DFT results

With r2SCAN+SOC, we obtain for free holes in CdZnSe2 (P-4m2) a Seebeck coefficient S at T = 600 K and doping concentration 1e+18 cm⁻³ of 597 μV K⁻¹, a Seebeck coefficient S at T = 600 K and doping concentration 1e+19 cm⁻³ of 401 μV K⁻¹, a Seebeck coefficient S at T = 600 K and doping concentration 1e+20 cm⁻³ of 223 μV K⁻¹ and a Seebeck coefficient S at T = 600 K and doping concentration 1e+21 cm⁻³ of 93 μV K⁻¹.
Calculations on LiYb6Cu22 (Fm-3m) with DFT (r2SCAN) yield an E_f of -0.14 eV/atom.
Calculations on the vacancy–Sb complex (Va_{Sn}–Sb_{Sn}) in cassiterite (SnO2) with PBE0 (remark: Sb_Sn–v_Sn(+1) can rearrange into a lower defect; the host may rearrange around Sb_Sn–v_Sn(+1); the host may rearrange around Sb_Sn–v_Sn(0); Sb_Sn–v_Sn can rearrange into a lower defect) yield an ε(+1/0) − E_v of 1.80 eV.
Calculations on CoAuSe2 (P63/mmc) with DFT (r2SCAN) yield a wavelength of the dip in R(λ) of 400 nm and a dip reflectance of 34 %.